crystal; symmetry; functional; result
Ru4 Ta1 Ti3; I4/mmm, No. 139; r2SCAN; "principal component of the electric field gradient at the tantalum site 0.30 ×10²¹ V/m²; EFG asymmetry (Ta) 0.00; magnitude of C_Q(Ta) 23.3 MHz; highest Ta NQR frequency 4.98 MHz; principal component of the electric field gradient at the ruthenium site -0.12 ×10²¹ V/m²; EFG asymmetry (Ru) 0.01"
Al1 Au4 Ba2 Ge3; P-4m2, No. 115; r2SCAN; "principal component of the electric field gradient at the barium site 2.64 ×10²¹ V/m²; EFG asymmetry (Ba) 0.97; magnitude of C_Q(Ba) 15.1 MHz; highest Ba NQR frequency 8.64 MHz; principal component of the electric field gradient at the aluminum site -1.61 ×10²¹ V/m²; EFG asymmetry (Al) 0.00"
Gd2InGe2; P4/mbm; r2SCAN; "principal component of the electric field gradient at the gadolinium site 10.0 ×10²¹ V/m²; EFG asymmetry (Gd) 0.46; magnitude of C_Q(Gd) 308 MHz; highest Gd NQR frequency 159 MHz; principal component of the electric field gradient at the indium site -8.46 ×10²¹ V/m²; EFG asymmetry (In) 0.00"
Cu2 F8 Y1; I422, No. 97; r2SCAN; "principal component of the electric field gradient at the fluorine site 14.7 ×10²¹ V/m²; EFG asymmetry (F) 0.18"
Br3 Rb1 V1; P63cm, No. 185; r²SCAN+U+rVV10; "principal component of the electric field gradient at the rubidium site 1.55 ×10²¹ V/m²; EFG asymmetry (Rb) 0.12; magnitude of C_Q(Rb) 5.02 MHz; highest Rb NQR frequency 2.51 MHz"
Cu1 K4 O2 Rb1 Se1; P4/mmm, No. 123; r²SCAN+rVV10; "principal component of the electric field gradient at the rubidium site -9.02 ×10²¹ V/m²; EFG asymmetry (Rb) 0.00; magnitude of C_Q(Rb) 29.1 MHz; highest Rb NQR frequency 14.6 MHz; principal component of the electric field gradient at the potassium site -5.71 ×10²¹ V/m²; EFG asymmetry (K) 0.09"
ordered Na0.5Li0.5GaCl4; I-4m2, No. 119; r²SCAN+rVV10; "principal component of the electric field gradient at the sodium site 0.147 ×10²¹ V/m²; EFG asymmetry (Na) 0.00; magnitude of C_Q(Na) 0.371 MHz; highest Na NQR frequency 0.185 MHz; principal component of the electric field gradient at the lithium site -0.013 ×10²¹ V/m²; EFG asymmetry (Li) 0.00"
Ba1 Mg4 Si2; Cmmm, No. 65; r2SCAN; "principal component of the electric field gradient at the barium site 5.16 ×10²¹ V/m²; EFG asymmetry (Ba) 0.02; magnitude of C_Q(Ba) 29.4 MHz; highest Ba NQR frequency 14.7 MHz; principal component of the electric field gradient at the silicon site 3.68 ×10²¹ V/m²; EFG asymmetry (Si) 0.11"
Ge2 Ni1 Y1 Zn1; I-4m2, No. 119; r2SCAN; "principal component of the electric field gradient at the zinc site -0.90 ×10²¹ V/m²; EFG asymmetry (Zn) 0.00; magnitude of C_Q(Zn) 2.65 MHz; highest Zn NQR frequency 0.795 MHz; principal component of the electric field gradient at the germanium site 6.49 ×10²¹ V/m²; EFG asymmetry (Ge) 0.51"
Ba4 Ge1 P4; P42/nmc, No. 137; r²SCAN+rVV10; "principal component of the electric field gradient at the barium site -5.97 ×10²¹ V/m²; EFG asymmetry (Ba) 0.83; magnitude of C_Q(Ba) 34.1 MHz; highest Ba NQR frequency 18.9 MHz; principal component of the electric field gradient at the germanium site 0.31 ×10²¹ V/m²; EFG asymmetry (Ge) 0.00"
Co2 F3 O1; Cmcm, No. 63; r²SCAN+U; "principal component of the electric field gradient at the oxygen site -3.76 ×10²¹ V/m²; EFG asymmetry (O) 0.65; magnitude of C_Q(O) 2.33 MHz; highest O NQR frequency 0.653 MHz"
BaC2O4 (barium oxalate); P-1, No. 2; r2SCAN; "principal component of the electric field gradient at the barium site 9.48 ×10²¹ V/m²; EFG asymmetry (Ba) 0.43; magnitude of C_Q(Ba) 54.1 MHz; highest Ba NQR frequency 27.9 MHz"